Simulation summary

| crystal | symmetry | system | method | result |
|---|---|---|---|---|
| BaCl6Pd | R-3m | - | PBEsol+DMFT | long-time d-shell moment in the paramagnet (maximum over sites) 0.023 μ_B; maximum equal-time d-shell moment 1.066 μ_B |
| MnSe4V | P2/m | - | PBEsol+DMFT | long-time d-shell moment in the paramagnet (maximum over sites) 3.109 μ_B; maximum equal-time d-shell moment 3.352 μ_B |
| CuMo | P4/mmm | (110)-oriented surface, thickness t = 3.6 Å | PBEsol+DMFT | long-time d-shell moment in the paramagnet (maximum over sites) 0.128 μ_B; maximum equal-time d-shell moment 1.828 μ_B; effective mass enhancement 1.133 |
| layered perovskite MoO4Sr2 | I4/mmm | +1% strain applied along the [001] axis | PBEsol+DMFT | long-time d-shell moment in the paramagnet (maximum over sites) 0.798 μ_B; maximum equal-time d-shell moment 1.832 μ_B; effective mass enhancement 1.940 |
| perovskite LuNiO3 | Pnma | - | PBEsol+DMFT | long-time d-shell moment in the paramagnet (maximum over sites) 0.671 μ_B; maximum equal-time d-shell moment 1.384 μ_B; effective mass enhancement 2.897 |
| Cr2MnO6Sn | R3 | - | PBEsol+DMFT | long-time d-shell moment in the paramagnet (maximum over sites) 4.828 μ_B; maximum equal-time d-shell moment 4.845 μ_B |
| NiAl2O4 | I41/amd | Pd substituting for Al, 1 in 8 | PBEsol+DMFT | long-time d-shell moment in the paramagnet (maximum over sites) 1.905 μ_B; maximum equal-time d-shell moment 1.935 μ_B |
| Cr4SiN3 | P63/mmc | on the lattice of Cr4AlN3 | PBEsol+DMFT | long-time d-shell moment in the paramagnet (maximum over sites) 2.855 μ_B; maximum equal-time d-shell moment 3.105 μ_B |
| NaO6RuSr2 | P21/c | neutral Na_Ru center, supercell of 40 atoms | PBEsol+DMFT | long-time d-shell moment in the paramagnet (maximum over sites) 0.731 μ_B; maximum equal-time d-shell moment 1.774 μ_B |
| Gd3TiO | P-4m2 | on the lattice of Gd3ZrO | PBEsol+DMFT | long-time d-shell moment in the paramagnet (maximum over sites) 0.669 μ_B; maximum equal-time d-shell moment 1.771 μ_B; effective mass enhancement 1.331 |
| AsCaNi2Si | I4mm | - | PBEsol+DMFT | long-time d-shell moment in the paramagnet (maximum over sites) 0.075 μ_B; maximum equal-time d-shell moment 0.966 μ_B; effective mass enhancement 1.232 |
| MnPdTe | R3m | Mg_Mn center, site fraction 1/8 | PBEsol+DMFT | long-time d-shell moment in the paramagnet (maximum over sites) 4.208 μ_B; maximum equal-time d-shell moment 4.263 μ_B |
| FePt3 | R-3m | lattice fixed to that of MoPt3 | PBEsol+DMFT | long-time d-shell moment in the paramagnet (maximum over sites) 2.846 μ_B; maximum equal-time d-shell moment 3.005 μ_B |
| Hf2TaTiO8 | C222 | - | PBEsol+DMFT | long-time d-shell moment in the paramagnet (maximum over sites) 0.935 μ_B; maximum equal-time d-shell moment 1.326 μ_B |
| BaCr4InO7 | F-43m | - | PBEsol+DMFT | long-time d-shell moment in the paramagnet (maximum over sites) 3.306 μ_B; maximum equal-time d-shell moment 3.474 μ_B |
| IrNiPd4 | Amm2 | - | PBEsol+DMFT | long-time d-shell moment in the paramagnet (maximum over sites) 0.803 μ_B; maximum equal-time d-shell moment 1.037 μ_B |